formula & space group & case & functional & result \\
\hline
Rb6Cr7Te10 & Amm2 & temperature: 300 & r2SCAN meta-GGA & four-phonon contribution to the total scattering rate of heat-carrying phonons at room temperature (BTE, r2SCAN) 19.0 %; phonon MFP at 50% of cumulative κ_L at room temperature from the Boltzmann transport equation with r2SCAN 5.1 nm \\
ThFe4Sb12 & Im-3 & temperature: 300 & r2SCAN meta-GGA & four-phonon contribution to the total scattering rate of heat-carrying phonons at room temperature (BTE, r2SCAN) 7.0 % \\
Cu2BeGeTe4 & I-42m & temperature: 300 & r2SCAN+rVV10 & four-phonon contribution to the total scattering rate of heat-carrying phonons at room temperature (BTE, r2SCAN) 14.8 %; phonon MFP at 50% of cumulative κ_L at room temperature from the Boltzmann transport equation with r2SCAN 202.2 nm \\